Simulation summary

| Compound | Space group | System | Method | Remark | Result |
|---|---|---|---|---|---|
| CaCu3Mn2Ti2O12 | Im-3 | random substitutional alloy | r2SCAN+U | - | mixing enthalpy -1.1 meV per atom; mixing enthalpy interaction parameter -0.022 eV per shared site; net spin magnetic moment per atom 0.15 μB/atom; ρ 5.37 g/cm³; relative volume deviation from Vegard's law 0.0 % |
| ZnCd4S2Se3 | R3m | +1% biaxial strain in the (0001) plane | PET-OMAD-S (machine-learned potential) | - | lowest q = 0 optical phonon frequency ν_opt (minus sign if imaginary) 25.13 1/cm |
| A15 CoV3 | - | inner-shell 2p electrons of Co atoms, reference: CoTe2, in space group 164 | r2SCAN | - | BE relative to EF 778.70 eV; core-electron binding energy shift (ΔCEBE) 0.64 eV; initial-state shift 0.89 eV; relaxation contribution to the binding energy shift -0.24 eV |
| trigonal protactinium tantalum vanadium oxide PaTaVO6 | P-31c | - | r2SCAN+U shifted to the HSE06 gap | - | calculated absorption onset energy minus bandgap 0.03 eV; lowest photon energy with direct absorption coefficient α_dir ≥ 10 μm⁻¹ 2.87 eV; optical absorption coefficient for vertical transitions at a wavelength of 589 nm 0.00 per μm; ideal PCE at 0.5 μm absorber thickness (direct transitions only) 10.6 % |
| monoclinic AlAs2In2P | Pm | - | PBEsol | - | directionally averaged hole effective mass (harmonic mean) 0.094 mₑ; median ħω of optical transitions 3.752 eV |
| delta-strontium metasilicate | - | Al_Si, Wyckoff site 2i, x = 0.04, y = 0.02, z = 0.7 | r2SCAN with HSE06 band edges | - | number of unpaired electrons in the +1 charge state 0.00; number of unpaired electrons in the 0 charge state 1; number of unpaired electrons in the -1 charge state 0.00 |
| WFe2Zn | Fm-3m | - | r2SCAN | - | N(EF) 0.28 per eV per atom |
| monoclinic sodium neptunium oxide Na5NpO6 | C2/m | - | r2SCAN | - | mean vibrational wavenumber of the Na sublattice 207 1/cm; mean vibrational wavenumber of the Np sublattice 177 1/cm; mean vibrational wavenumber of the O sublattice 378 1/cm |
| orthorhombic hafnium tin oxide HfSnO4 | Pmn21 | - | DSH | - | calculated bandgap 3.46 eV |
| trigonal rubidium manganese ruthenium chloride RbMnRuCl6 | P312 | - | r2SCAN+U+rVV10 | - | V/N 28.1 Å^3/atom |
| cubic cadmium zinc sulfide CdZn3S4 | P-43m | S_Cd, at the chemical potential limit most favorable to the defect | r2SCAN with HSE06 band edges | - | defect formation energy of the +3 charge state for EF at the valence band edge 1.35 eV; defect formation energy of the +2 charge state for EF at the valence band edge 1.14 eV; defect formation energy of the +1 charge state for EF at the valence band edge 1.40 eV; defect formation energy of the 0 charge state for EF at the valence band edge 2.27 eV; defect formation energy of the -1 charge state for EF at the valence band edge 4.20 eV; defect formation energy of the -2 charge state for EF at the valence band edge 6.20 eV |
| tetragonal lanthanum platinum antimonide LaPt3Sb | I4mm | - | r2SCAN | - | ΔHf -0.88 eV per atom |
| AgAsS2O8 | R-3 | - | r2SCAN | has imaginary modes | min. phonon freq. (imag. as negative) -161 1/cm; ω_max 1255 1/cm; highest longitudinal-optic mode frequency at the Brillouin zone centre 1255 1/cm |
| Ni5Al3 | Cmmm | +2% biaxial strain in the (100) plane, other dimensions held | r2SCAN | - | lowest q = 0 optical phonon frequency ν_opt (minus sign if imaginary) 114.5 1/cm |
| tetragonal AsSc4Se4 | I4/m | - | r2SCAN | - | unit-cell edge length a 8.600 Å; c 5.484 Å; ρ 4.673 g/cm³; mean nearest-neighbour (NN) spacing 2.659 Å; shortest interatomic contact 2.616 Å |
| tetragonal cadmium germanium nitride | I-42d | (001) face, terminated by a half-occupied layer of N, with CdGe beneath, from the bulk band edges | r2SCAN | - | surface EA 5.70 eV |
| orthorhombic ruthenium tetracarbonyl | Ibam | electrons in the conduction band | HSE06+SOC | - | thermoelectric power (TEP) at 300 K with doping of 1e+18 per cubic centimetre -702 μV/K; thermoelectric power (TEP) at 300 K with doping of 1e+19 per cubic centimetre -504 μV/K; thermoelectric power (TEP) at 300 K with doping of 1e+20 per cubic centimetre -310 μV/K; thermoelectric power (TEP) at 300 K with doping of 1e+21 per cubic centimetre -137 μV/K |
| orthorhombic HfNb3 intermetallic | Immm | - | r2SCAN | - | imaginary part of the interband dielectric function at 0.5 eV 97; imaginary part of the interband dielectric function at 0.75 eV 57; imaginary part of the interband dielectric function at 1 eV 51; imaginary part of the interband dielectric function at 1.25 eV 36; imaginary part of the interband dielectric function at 1.5 eV 23; imaginary part of the interband dielectric function at 2 eV 12 |
| tetragonal Zn5In intermetallic | P4/mmm | - | r2SCAN | - | absorption cross section per unit volume of a small sphere in water from 400 to 700 nm 4.9 μm²/μm³; absorption cross section per unit volume of a small sphere in water from 700 to 1350 nm 0.59 μm²/μm³ |
| monoclinic AlAsGa2Te3 | Cm | - | r2SCAN+rVV10 and r2SCAN | - | hole Fröhlich coupling constant 0.389; E_bind of the hole polaron 10 meV; mean longitudinal optical phonon energy 25 meV |
| Nb11Mo | Immm | - | PBEsol | - | B0 189 GPa |
| triclinic C18H8N4Se2Te2 | P-1 | - | r2SCAN+rVV10 | - | absorption cross section per unit volume of a small sphere in water from 400 to 700 nm 6.7 μm²/μm³; absorption cross section per unit volume of a small sphere in water from 700 to 1350 nm 4.1 μm²/μm³ |
| monoclinic barium gallium bismuth arsenide BaGa2BiAs | P21/m | - | r2SCAN+rVV10 | - | V/N 29.1 Å^3/atom |
| monoclinic lithium scandium tungstate | C2/c | - | HSE06, with r2SCAN's spin-orbit correction | - | calculated photodiode band gap 4.90 eV |
| 2H-aluminum nitride | - | nearest-neighbor H_i–Zn_Al pair | HSE06 | - | charge-state transition level (+1/0) referenced to the VBM 0.09 eV; donor ionization energy (+1/0) 5.50 eV; charge-state transition level (0/-2) referenced to the VBM 4.08 eV; charge-state transition level (0/-2) under the CBM 1.52 eV |
| tetragonal Na4PoS | I41/amd | - | HSE06 | - | calculated direct gap Eg^dir 2.35 eV; calculated Eg^SOC 1.86 eV; calculated direct band gap with SOC 1.86 eV |
| MgMn2O4 | I41/a | at 300 K | r2SCAN+U | - | frequency ω at which the normalized cumulative κL reaches 50% 80 1/cm; frequency ω at which the normalized cumulative κL reaches 90% 200 1/cm |
| hexagonal manganese cadmium gallium carbide Mn4CdGaC2 | P-6m2 | - | MACE-MPA-0 (machine-learned potential) | without LO-TO splitting | maximum zone-center phonon frequency (no LO-TO splitting) 519 1/cm |
| Sr4Hf3O10 | I4/mmm | - | HSE06 | - | calculated bandgap 5.29 eV |
| orthorhombic O3SmTi | - | - | r2SCAN+U and HSE06 | - | position of the strongest infrared absorption band 359 1/cm; integrated intensity of the strongest infrared absorption band 879 km/mol; combined IR intensity of all vibrational modes 5069 km/mol; ωLO,max 685 1/cm |
| cubic radium zinc iridium oxide Ra2ZnIrO6 | Fm-3m | Ir-193 Mossbauer data | r2SCAN | - | Ir Mössbauer shift δ (w.r.t. Ir metal) 0.52 mm/s |
| monoclinic S4SnTe | C2/m | - | r2SCAN+SOC | - | valence-band spin splitting Δv 0.00 meV; VB spin-splitting coefficient α 0.00 eV Å; spin-splitting energy ΔE (CB) 0.00 meV; k-linear conduction-band spin-splitting coefficient 0.00 eV Å |